| crystal | space group | theory | result |
|---|---|---|---|
| Sc3SnC2 | P63/mmc | r2SCAN+D3(BJ) | cell volume V 196.5 Å³; number of formula units Z 2 |
| Pt4Ag3Sn | I4/mmm, #139 | r2SCAN+rVV10 | unit cell volume 261.2 Å³; number of formula units Z 2 |
| zinc metagermanate ilmenite | - | rigid-ion Morse (force field) | conventional cell volume (hexagonal axes) 291.8 Å³; number of formula units Z 6 |
| ScCuAl4Ge2 | R-3m, #166 | PBEsol | unit-cell volume (hexagonal axes) 422.6 Å³; number of atoms in the cell 24; volume per atom 17.61 Å³ |
| CsLiMgTe2 | C2/m, #12 | HSE06 | unit cell volume (20 atoms) 701.8 Å³ |
| Na2AuCoO4 | Cm, #8 | r²SCAN | cell volume V (Z = 2) 221.3 Å³ |
| AlZn | P-6m2, #187 | PET-MAD-S 1.6 (machine-learned potential) | unit cell volume 31.00 Å³; number of formula units Z 1; volume per atom 15.50 Å³ |
| wurtzite mercury(II) selenide | - | LDA | volume of the unit cell (Z = 2) 112.7 Å³ |
| Al2TeSBr2 | P-1 | r2SCAN+D4 | unit cell volume (Z = 2) 360.3 Å³ |
| Mn5CoNi | R3m, #160 | r2SCAN+rVV10 | conventional cell volume (hexagonal axes) 215.8 Å³; number of atoms in the cell 21; volume per atom 10.28 Å³ |
| cubic perovskite YAlO3 | Pm-3m | MACE-MPA-0+D3(BJ) (machine-learned potential) | unit cell volume 50.04 Å³; number of atoms in the cell 5 |
| PdNi5Te6Se2 | R3m | MACE-MPA-0 (machine-learned potential) | unit cell volume (hexagonal axes) 902.6 Å³; number of atoms in the cell 42 |
| germanium(IV) selenide (GeSe2) | P-3m1, #164 | vdW-DF-C09 | cell volume V 66.55 Å³; number of formula units Z 1 |
| InB3N4 | C2/m, #12 | vdW-DF2 | cell volume (Z = 4) 382.2 Å³ |
| Zr4O | Pm-3m, #221 | TM | cell volume V (5 atoms) 93.50 Å³ |
| LiSc4Se5 | I4/m | r2SCAN+rVV10 | conventional cell volume 399.6 Å³; number of atoms in the cell 20 |
| TlScGa2Br6 | R3, #146 | r2SCAN+rVV10 | volume of the unit cell (hexagonal axes) 991.8 Å³; number of formula units Z 3 |
| ZrNiSi2 | P4/nmm | HSE06 | unit-cell volume 120.4 Å³; number of formula units Z 2 |
| brannerite-type thorium titanate | - | r²SCAN | unit cell volume (Z = 2) 232.0 Å³ |
| LaBe2B2 | I4/mmm, #139 | r²SCAN | conventional cell volume 120.6 Å³; number of formula units Z 2 |
| NaBaTi2O6 | P4/mmm, #123 | LDA | conventional cell volume (Z = 1) 117.6 Å³; volume per atom 11.76 Å³ |
| Hf2ZrCN2 | Immm, #71 | PBEsol | conventional cell volume 142.0 Å³; number of atoms in the cell 12; volume per atom 11.83 Å³ |
| Ti2Ni3 | Cmcm, #63 | HSE06 | volume of the conventional unit cell (Z = 4) 251.6 Å³ |
| Pd2MnIn | Fm-3m, #225 | r²SCAN | volume of the conventional unit cell 259.2 Å³; number of atoms in the cell 16 |
| Zr3Ru2NiGa3 | P-62m, #189 | PET-OMat-S (machine-learned potential) | conventional cell volume (Z = 1) 150.5 Å³ |
| C34H20F4O2 | P-1, #2 | rVV10 | unit cell volume (60 atoms) 586.2 Å³ |
| ZrOsP | P-62m, #189 | r2SCAN+rVV10 | unit-cell volume (Z = 3) 137.2 Å³; volume per atom 15.24 Å³ |
| ordered Sn0.75Ge0.25Te | R3m, #160 | r2SCAN+rVV10 | unit cell volume (hexagonal axes) 1479 Å³; number of atoms in the cell 48 |
| TaFeIrZn | F-43m, #216 | LDA | unit cell volume (Z = 4) 213.2 Å³ |
| Cr3Ir | Pm-3n | BEEF-vdW | conventional cell volume (8 atoms) 103.6 Å³ |
| BaZnBiAs | I4/mmm, #139 | r²SCAN | volume of the unit cell (16 atoms) 458.9 Å³ |
| ordered InSb0.5As0.5 | P-4m2, #115 | r²SCAN | cell volume V (8 atoms) 254.7 Å³ |